Computed values

Crystal; Symmetry; System; experimental value; Theory; Remark; Result
NdZnAsO; P4/nmm; (102) surface, ending in ZnO over As, from the bulk band edges; -; DFT-r2SCAN; 4f levels left out; surface ionization potential (IP) 4.07 eV
CdS2Zn; Cm; (010) slab, film thickness 9.8 Å; -; PBEsol+D3; -; surface ionization potential (IP) 5.99 eV
triclinic BO3Sm; -; (100) slab, O-terminated, with O and Sm beneath, from the bulk band edges; -; DFT-HSE06; 4f levels left out; surface ionization potential (IP) 7.06 eV
BaCsO6WY; F-43m; (100) slab; -; DFT-r2SCAN; -; surface ionization potential (IP) 4.18 eV
Cu2Se2Sr; P-3m1; (11-20) slab, film thickness 10.3 Å; -; HISS; -; surface ionization potential (IP) 4.61 eV
ZnPt3O6; Cmmm; (001) surface, ending in half a plane of Pt2O2 over ZnPtO4, from the bulk band edges; -; DFT-HSE06; -; surface ionization potential (IP) 6.36 eV
SeSr4Te3; P2/c; (010) slab, Sr2Te2-terminated, with Sr2TeSe beneath, from the bulk band edges; -; r2SCAN+rVV10; -; surface ionization potential (IP) 4.86 eV
CuPt2S4; P2/m; (001) slab, terminated by half a layer of Pt, with Cu beneath, from the bulk band edges; -; DFT-HSE06; -; surface ionization potential (IP) 5.34 eV
Ag2F4Pd; -; (010) thin film, with a thickness of about 9 Å, orientation given in the ordered crystal's own axes; -; DFT (LDA); -; ionization potential (IP) 6.29 eV
CaY3ZnGaSe8; Pmn21; (010) surface; -; r2SCAN+rVV10; -; surface ionization potential (IP) 6.05 eV
MoO6Sr2Ta; I4/m; (001) slab, Sr2O2-terminated, with TaMoO4 beneath, from the bulk band edges; -; DFT-HSE06; -; surface ionization potential (IP) 2.29 eV
BaB2C2; I4/mcm; (101) surface; -; DFT-r2SCAN; -; surface ionization potential (IP) 3.10 eV
Sr2CoWO6; P21/c; (001) surface, ending in O over 2 Sr, from the bulk band edges; -; r2SCAN+U; -; surface ionization potential (IP) 3.84 eV
O8P2Sn3; P2_1/c; (001) slab, Sn-terminated, with O beneath, from the bulk band edges; -; DFT-r2SCAN; -; surface ionization potential (IP) 5.99 eV
AsCsZn; P-6m2; (11-20) slab, film thickness 10.6 Å; -; DFT-PBEsol; -; surface ionization potential (IP) 3.42 eV
MgCuP; F-43m; (110) surface, 10.2 Å film; -; DFT-r2SCAN; -; surface ionization potential (IP) 3.78 eV
scheelite-type MoO4Sr; -; (101) slab, O-terminated, with O, Mo and O beneath, from the bulk band edges; -; DFT-r2SCAN; -; surface ionization potential (IP) 9.18 eV
alpha-LiNbO6W; -; (110) slab, O-terminated, with 2 O beneath, from the bulk band edges; -; DFT-HSE06; -; surface ionization potential (IP) 8.49 eV
N3Sr2V; C2/c; (021) slab, Sr-terminated, with N, Sr (out of SrN), N (out of SrN), V, N and SrN beneath, from the bulk band edges; -; DFT-HSE06; -; surface ionization potential (IP) 2.97 eV
AgNb3O8; Ibam; (011) slab, O-terminated, with O beneath, from the bulk band edges; -; DFT-r2SCAN; -; surface ionization potential (IP) 7.48 eV
olivine-type CaGaO4Y; -; (301) slab, O-terminated, with O and Ga beneath, from the bulk band edges; -; DFT-r2SCAN; -; surface ionization potential (IP) 6.64 eV
Hg6S3Se2Te; -; nanosheet, under an in-plane biaxial strain of +2.4%; -; DFT-PBEsol; doubtful; ionization potential (IP) 5.42 eV
Ba2F6Ni; I4/mmm; (001) slab, NiF2-terminated, with F beneath, from the bulk band edges; -; r2SCAN+U; -; surface ionization potential (IP) 6.57 eV
AgGaMgSe3; Cm; (010) slab; -; r2SCAN+rVV10; -; surface ionization potential (IP) 5.86 eV
Ag2Cu2O6Te; C2/m; (001) slab, terminated by half a layer of Ag, with 2 O beneath, from the bulk band edges; -; DFT-r2SCAN; -; surface ionization potential (IP) 3.95 eV
Cu2MgSSiTe3; Cm; (11-1) slab, Cu-terminated, with Te beneath, from the bulk band edges; -; DFT-HSE06; -; surface ionization potential (IP) 6.00 eV
GeIn2Se4; C2/m; (110) slab, Se-terminated, with In beneath, from the bulk band edges; -; r2SCAN+rVV10; -; surface ionization potential (IP) 5.14 eV
Cu2O; Cmcm; (110) slab, Cu-terminated, with O beneath, from the bulk band edges; Cu2O (Pn-3m): surface ionisation energy 5.4 eV; DFT-HSE06; -; surface ionization potential (IP) 6.59 eV
Ga2Ge3O14SnSr3; P321; (10-10) slab; -; DFT-r2SCAN; -; surface ionization potential (IP) 6.00 eV
AuGaSeTe; Cc; (010) slab; -; r2SCAN+rVV10; -; surface ionization potential (IP) 5.81 eV
AlO4V; P3_121; (01-12) slab; -; DFT-r2SCAN; -; surface ionization potential (IP) 8.21 eV
Ag2Al2S3Te; C2; (110) slab, S-terminated, with Al beneath, from the bulk band edges; -; DFT-HSE06; -; surface ionization potential (IP) 6.56 eV